Calculated properties

## MnRh2Ir [I4/mmm]
r2SCAN results
hull distance: 2 meV atom⁻¹
cohesive energy Ec: 5.55 eV/atom
DOS at the Fermi level: 0.87 per eV per atom
bare Sommerfeld coefficient: 8.16 mJ/(mol K²)
density: 13.62 g/cm³
formation energy with SOC: -0.248 eV/atom

## Zn5Al [Amm2]
r2SCAN results
hull distance: 43 meV atom⁻¹
cohesive energy Ec: 1.78 eV/atom
DOS at the Fermi level: 0.26 per eV per atom
bare Sommerfeld coefficient: 3.66 mJ/(mol K²)
density: 6.56 g/cm³

## Tl4Cu3F10 [I4/mmm]
r2SCAN results
hull distance: 23 meV atom⁻¹
cohesive energy Ec: 3.58 eV/atom
DOS at the Fermi level: 0.13 per eV per atom
bare Sommerfeld coefficient: 5.3 mJ/(mol K²)
density: 7.77 g/cm³
formation energy with SOC: -1.841 eV/atom

## CaGaTeO5 [C2/c]
r2SCAN results
hull distance: 136 meV atom⁻¹
cohesive energy Ec: 4.60 eV/atom
DOS at the Fermi level: 0.11 per eV per atom
bare Sommerfeld coefficient: 2.08 mJ/(mol K²)
density: 4.91 g/cm³
formation energy with SOC: -1.914 eV/atom

## EuNi2Ge2 [I4/mmm]
r2SCAN results
hull distance: 0.0 meV atom⁻¹
cohesive energy Ec: 4.45 eV/atom
DOS at the Fermi level: 0.84 per eV per atom
bare Sommerfeld coefficient: 9.95 mJ/(mol K²)
density: 8.16 g/cm³

## CuRuF5 [Imm2]
r2SCAN results
hull distance: 90 meV atom⁻¹
cohesive energy Ec: 3.85 eV/atom
DOS at the Fermi level: 0.38 per eV per atom
bare Sommerfeld coefficient: 6.30 mJ/(mol K²)
density: 4.48 g/cm³

## YHfZr2N4 [R3m]
r2SCAN results
hull distance: 25 meV atom⁻¹
cohesive energy Ec: 7.07 eV/atom
DOS at the Fermi level: 0.29 per eV per atom
bare Sommerfeld coefficient: 5.36 mJ/(mol K²)
density: 8.43 g/cm³
formation energy with SOC: -1.946 eV/atom

## Ba3Ag4Au2 [C2/m]
r2SCAN results
hull distance: 0.0 meV atom⁻¹
cohesive energy Ec: 3.20 eV/atom
DOS at the Fermi level: 0.33 per eV per atom
bare Sommerfeld coefficient: 7.02 mJ/(mol K²)
density: 7.82 g/cm³
formation energy with SOC: -0.480 eV/atom

## Sr3Pd2Ga3 [Cmcm]
r2SCAN results
hull distance: 40 meV atom⁻¹
cohesive energy Ec: 3.39 eV/atom
DOS at the Fermi level: 0.47 per eV per atom
bare Sommerfeld coefficient: 8.80 mJ/(mol K²)
density: 5.67 g/cm³

## La5Ir2AuIn2 [P4/mbm]
r2SCAN results
hull distance: 59 meV atom⁻¹
cohesive energy Ec: 4.95 eV/atom
DOS at the Fermi level: 0.61 per eV per atom
bare Sommerfeld coefficient: 14.4 mJ/(mol K²)
density: 8.79 g/cm³
formation energy with SOC: -0.726 eV/atom

## Ca3RhC4 [C2/m]
r2SCAN results
hull distance: 24 meV atom⁻¹
cohesive energy Ec: 5.56 eV/atom
DOS at the Fermi level: 0.20 per eV per atom
bare Sommerfeld coefficient: 3.68 mJ/(mol K²)
density: 3.51 g/cm³

## TaMoC [P3m1]
r2SCAN results
hull distance: 58 meV atom⁻¹
cohesive energy Ec: 7.48 eV/atom
DOS at the Fermi level: 0.34 per eV per atom
bare Sommerfeld coefficient: 2.43 mJ/(mol K²)
density: 12.18 g/cm³
formation energy with SOC: -0.412 eV/atom

## NbFe4Sn [F-43m]
r2SCAN results
hull distance: 17 meV atom⁻¹
cohesive energy Ec: 4.76 eV/atom
DOS at the Fermi level: 0.22 per eV per atom
bare Sommerfeld coefficient: 3.12 mJ/(mol K²)
density: 8.53 g/cm³
formation energy with SOC: -0.038 eV/atom

## Ba4SrB3N6 [Im-3m]
r2SCAN results
hull distance: 47 meV atom⁻¹
cohesive energy Ec: 5.24 eV/atom
DOS at the Fermi level: 0.67 per eV per atom
bare Sommerfeld coefficient: 22.1 mJ/(mol K²)
density: 4.88 g/cm³

## CrReAl [I4mm]
r2SCAN results
hull distance: 79 meV atom⁻¹
cohesive energy Ec: 5.04 eV/atom
DOS at the Fermi level: 0.41 per eV per atom
bare Sommerfeld coefficient: 2.88 mJ/(mol K²)
density: 11.03 g/cm³
formation energy with SOC: -0.146 eV/atom

## Sc6IrAs2 [P-62m]
r2SCAN results
hull distance: 33 meV atom⁻¹
cohesive energy Ec: 5.13 eV/atom
DOS at the Fermi level: 0.50 per eV per atom
bare Sommerfeld coefficient: 10.62 mJ/(mol K²)
density: 5.57 g/cm³
formation energy with SOC: -1.015 eV/atom

## Cs2MgV3F12 [C2/m]
r²SCAN+U results
hull distance: 3 meV atom⁻¹
DOS at the Fermi level: 0.27 per eV per atom
bare Sommerfeld coefficient: 11.3 mJ/(mol K²)
density: 3.93 g/cm³

## HfTe2 [P6_3mc]
r²SCAN+rVV10 results
hull distance: 7 meV atom⁻¹
cohesive energy Ec: 4.87 eV/atom
DOS at the Fermi level: 0.14 per eV per atom
bare Sommerfeld coefficient: 0.96 mJ/(mol K²)
density: 7.65 g/cm³
formation energy with SOC: -0.972 eV/atom

## Ag2IrCl6 [R-3]
r²SCAN+rVV10 results
hull distance: 0.0 meV atom⁻¹
cohesive energy Ec: 3.13 eV/atom
DOS at the Fermi level: 0.72 per eV per atom
bare Sommerfeld coefficient: 15.21 mJ/(mol K²)
density: 5.16 g/cm³
formation energy with SOC: -0.713 eV/atom

## Sr8In2Ga [C2/m]
r2SCAN results
hull distance: 4 meV atom⁻¹
cohesive energy Ec: 2.34 eV/atom
DOS at the Fermi level: 0.28 per eV per atom
bare Sommerfeld coefficient: 7.4 mJ/(mol K²)
density: 3.75 g/cm³

## Zr2Ti5NbCo2 [P4/mbm]
r2SCAN results
hull distance: 72 meV atom⁻¹
cohesive energy Ec: 5.16 eV/atom
DOS at the Fermi level: 1.11 per eV per atom
bare Sommerfeld coefficient: 26.3 mJ/(mol K²)
density: 6.17 g/cm³

## Ba3In2Si4 [C2/m]
r2SCAN results
hull distance: 102 meV atom⁻¹
cohesive energy Ec: 3.71 eV/atom
DOS at the Fermi level: 0.18 per eV per atom
bare Sommerfeld coefficient: 3.87 mJ/(mol K²)
density: 4.94 g/cm³

## Y4AlTe [Pnma]
r2SCAN results
hull distance: 79 meV atom⁻¹
cohesive energy Ec: 4.37 eV/atom
DOS at the Fermi level: 0.70 per eV per atom
bare Sommerfeld coefficient: 9.84 mJ/(mol K²)
density: 4.83 g/cm³
formation energy with SOC: -0.639 eV/atom

## KIr2O6 [P-31m]
r2SCAN results
hull distance: 27 meV atom⁻¹
cohesive energy Ec: 4.56 eV/atom
DOS at the Fermi level: 0.13 per eV per atom
bare Sommerfeld coefficient: 2.70 mJ/(mol K²)
density: 6.25 g/cm³
formation energy with SOC: -1.021 eV/atom